Calculated properties

crystal, space group, theory, calculated energy gap including spin-orbit interaction [eV]
Hf2CoRh intermetallic, "Fm-3m, cubic", r²SCAN, 0.00
ordered Ga0.875Al0.125As, "F-43m, cubic", HSE06, 1.35
Hf4Cr2In5 intermetallic, "P2/m, monoclinic", r²SCAN, 0.00
Mg2Pt5Sn intermetallic, "Pbam, orthorhombic", HSE06, 0.00
copper zinc antimonide CuZnSb, "F-43m, cubic", r²SCAN, 0.00
Li2SbSe3, "C2/m, monoclinic", HSE06, 0.00
lanthanum platinum germanide LaPt3Ge2, "C2/m, monoclinic", r²SCAN, 0.00
CuTe (copper monotelluride), "P4/nmm, tetragonal", r2SCAN+rVV10, 0.00